{"compound": "tetragonal CuInS2 (110)/cubic Ge (110) heterostructure", "method": "r2SCAN+rVV10 with HSE06 band edges", "valence band discontinuity ΔEv (positive if higher in CuInS2) [eV]": -1.04, "conduction band discontinuity ΔEc (positive if higher in CuInS2) [eV]": -0.522}